Simulation summary

r2SCAN+U predicts that TlSrUBr6 (P-31c, No. 163) has an energy above hull of 38 meV/atom and a density of 4.61 g/cm³.
r2SCAN+rVV10 predicts that C11H9AuCl3N (P-1, No. 2) has an energy above hull of 211 meV/atom, a cohesive energy of 4.83 eV/atom, a density of 2.49 g/cm³ and a formation energy with spin-orbit coupling of -0.102 eV/atom.
r2SCAN meta-GGA predicts that Na6Cd7S10 (Cm, No. 8) has an energy above hull of 14 meV/atom, a cohesive energy of 2.89 eV/atom and a density of 3.80 g/cm³.
r2SCAN meta-GGA predicts that K2Ca2WO6 (C2/m) has an energy above hull of 49 meV/atom, a cohesive energy of 5.44 eV/atom, a density of 4.15 g/cm³ and a formation energy with spin-orbit coupling of -2.626 eV/atom.